[RPA, on RPBE's structures] Sc2Ti3Si4 [Pnma], (010) surface, sites: 2: adsorption energy of CO in the random phase approximation = -1.51 eV
[r2SCAN] Ge9Si [I-4]: orientationally averaged effective hole mass (harmonic average) = 0.074 m₀